First-principles data

| Compound | Space group | Theory | γ [mJ/(mol K²)] |
|---|---|---|---|
| Al₂GeMn | Cmcm | PBEsol+DMFT | 10.068 |
| Co₃Ni₂Pt₃ | Fmmm | PBEsol+DMFT | 257.68 |
| CoMgSb | F4̄3m | PBEsol+DMFT | 9.972 |
| Ga₂TiZr₂ | P4/mbm | PBEsol+DMFT | 26.700 |